First-principles data

Calculations on Cu₅Rh [#10] with optB86b-vdW yield a net moment of 0.07 μB/formula unit.
Calculations on HfLuRbO₄ [#14] with HSEsol yield a magnetic moment per formula unit of 0.00 μB.
Calculations on Fe3AlH [Pm-3m] with DFT (LDA) yield a magnetic moment of 6.15 μB/formula unit.
With BEEF-vdW, we obtain for Co2NiIn3 [P4/mmm] (remark: another spin order may be lower) a total spin moment of 1.40 μB/formula unit.
With r2SCAN+rVV10, we obtain for MoHfSe₄ [#12] (remark: another spin order may be lower) a magnetic moment of 2.01 μB/formula unit.
Calculations on TlC2O2 [Fmm2] with r2SCAN+rVV10 yield a magnetic moment per formula unit of 0.00 μB.
With DFT (r2SCAN), we obtain for U₂AsP [#166] a magnetic moment per formula unit of 0.00 μB.
Calculations on HfCrNSe₂ [#150] with r2SCAN+rVV10 (remark: the magnetic order is undecided) yield a total magnetization per formula unit of 2.98 μB.
Calculations on Ce₃SiN₅ [#140] with DFT (r2SCAN) yield a magnetic moment of 1.00 μB/formula unit.
With DFT (r2SCAN), we obtain for Hf2Zr2N3 [C2/m] a total magnetization per formula unit of 0.00 μB.
With r2SCAN+rVV10, we obtain for FeMnCsTe₃ [#44] a total magnetic moment of 0.00 μB per formula unit.
Calculations on ThFeAl4 [Cmcm] with DFT (r2SCAN) yield a magnetic moment of 0.00 μB per formula unit.
With SCAN, we obtain for GaInMo₂O₆ [#6] (remark: another spin order may be lower) a magnetic moment per formula unit of 2.59 μB.
With r2SCAN+U, we obtain for PaFeCoO₆ [#102] a total magnetic moment of 6.00 μB/formula unit.
Calculations on Na2Te2O7 [Imma] with r2SCANh yield a magnetic moment of 0.00 μB per formula unit.
Calculations on Mn₂Si₁₃C₁₁N₄ [#36] with DFT (r2SCAN) yield a magnetic moment of 0.00 μB per formula unit.
With DFT (r2SCAN), we obtain for Rh2BiTe [P-6m2] a magnetic moment per formula unit of 0.00 μB.
Calculations on YPb₂SbO₆ [#225] with DFT (r2SCAN) yield a net magnetic moment of 0.00 μB per formula unit.
With PBE+D3(BJ), we obtain for Mo2V2S7Se [P3m1] (remark: another spin order may be lower) a net moment of 1.62 μB/formula unit.
Calculations on CuMnVO4 [Cmcm] with r2SCAN+U yield a magnetic moment of 0.00 μB/formula unit.
With DFT (r2SCAN), we obtain for BaVMnP2 [C2] (remark: doubtful; another spin order may be lower) a net magnetic moment of 3.31 μB per formula unit.
Calculations on Co₂U₃Ge₇ [#65] with DFT (r2SCAN) yield a total magnetic moment per formula unit of 0.00 μB.
With DFT-PBEsol, we obtain for RhCoF₆ [#148] a magnetic moment per formula unit of 4.0 μB.
With r2SCAN+rVV10, we obtain for Ni2In-type calcium fluoride a net moment of 0.00 μB/formula unit.
With DFT (r2SCAN), we obtain for Ga₄Eu [#139] a net magnetic moment of 6.91 μB per formula unit.
With DFT (r2SCAN), we obtain for K2NaVO4 [Ccc2] a total magnetization per formula unit of 0.00 μB.
With DFT (r2SCAN), we obtain for Fe₃LaSr₂O₉ [#164] a total spin moment of 0.00 μB per formula unit.
With r2SCAN+U, we obtain for NaVF5 [C2/c] a magnetic moment per formula unit of 0.00 μB.
With DFT (r2SCAN), we obtain for NbLiNa₂F₆ [#14] a net moment per formula unit of 2.0 μB.
With r2SCAN+rVV10, we obtain for Cs₂TeSe₄ [#12] a total spin moment of 0.00 μB/formula unit.
Calculations on ZrNi₂O₅ [#55] with r2SCAN+U yield a magnetic moment of 0.00 μB per formula unit.
With DFT (r2SCAN), we obtain for IrNiCa [#74] a total spin moment of 0.21 μB/formula unit.